| Crystal | Symmetry | Functional | Result |
|---|---|---|---|
| In5MoTi6 | C2/m, no. 12 | r2SCAN | Ti 3d contribution to N(EF) in states per eV per Ti atom 0.94; Mo 4d contribution to N(EF) in states per eV per Mo atom 0.42; In 5s contribution to N(EF) in states per eV per In atom 0.015; In 5p contribution to N(EF) in states per eV per In atom 0.16 |
| FeSiY | Pnma, no. 62 | r2SCAN | maximum sphere-projected spin moment 2.63 Bohr magnetons; energy difference E_non-AM − EAM between the most stable non-altermagnetic and altermagnetic orders -30 meV per magnetic atom |